DFT results

Compound & Space group & Theory & Result \\
\hline
TiV6Mn2 & C2/m & r²SCAN & bare Drude plasma energy 4.52 eV; lowest bare plasma energy over all polarisations 3.62 eV; energy of the lowest-lying plasmon 10.55 eV; total solar absorptance of an opaque surface 37 %; visible light transmittance of a 10 nm film 13 %; hyperbolic bandwidth 0.00 eV \\
Ga$_2$Hf$_5$Sb & No. 140 & r²SCAN & bare Drude plasma energy 2.93 eV; lowest bare plasma energy over all polarisations 2.33 eV; energy of the lowest-lying plasmon 17.28 eV; total solar absorptance of an opaque surface 48 %; visible light transmittance of a 10 nm film 31 %; hyperbolic bandwidth 0.00 eV \\
Y$_6$AsP$_2$S$_3$ & No. 12 & r²SCAN & bare Drude plasma energy 4.71 eV; lowest bare plasma energy over all polarisations 4.40 eV; energy of the lowest-lying plasmon 1.82 eV; transparency bandwidth above the plasmon resonance 0.35 eV; total solar absorptance of an opaque surface 48 %; visible light transmittance of a 10 nm film 81 % \\
AlZn$_4$Mg & No. 71 & r²SCAN & bare Drude plasma energy 9.47 eV; lowest bare plasma energy over all polarisations 8.82 eV; energy of the lowest-lying plasmon 12.90 eV; Q$_{LSP}$ (−ε′/ε″) at 633 nm 1.1; total solar absorptance of an opaque surface 15 %; visible light transmittance of a 10 nm film 11 % \\
Zn$_7$Au$_2$Ag$_2$ & No. 12 & r²SCAN & bare Drude plasma energy 7.89 eV; lowest bare plasma energy over all polarisations 7.30 eV; energy of the lowest-lying plasmon 9.70 eV; Q$_{LSP}$ (−ε′/ε″) at 633 nm 1.1; total solar absorptance of an opaque surface 20 %; visible light transmittance of a 10 nm film 22 % \\
TiPd3Be2 & P4/mmm & r²SCAN & bare Drude plasma energy 4.47 eV; lowest bare plasma energy over all polarisations 4.37 eV; energy of the lowest-lying plasmon 14.49 eV; Q$_{LSP}$ (−ε′/ε″) at 633 nm 0.29; total solar absorptance of an opaque surface 40 %; visible light transmittance of a 10 nm film 27 % \\
FeUGeN & No. 129 & r²SCAN & bare Drude plasma energy 2.80 eV; lowest bare plasma energy over all polarisations 2.25 eV; energy of the lowest-lying plasmon 17.20 eV; total solar absorptance of an opaque surface 50 %; visible light transmittance of a 10 nm film 29 %; hyperbolic bandwidth 0.00 eV \\
NbSc$_2$ & No. 12 & r²SCAN & bare Drude plasma energy 2.43 eV; lowest bare plasma energy over all polarisations 1.95 eV; energy of the lowest-lying plasmon 14.76 eV; Q$_{LSP}$ (−ε′/ε″) at 633 nm 0.03; total solar absorptance of an opaque surface 40 %; visible light transmittance of a 10 nm film 17 % \\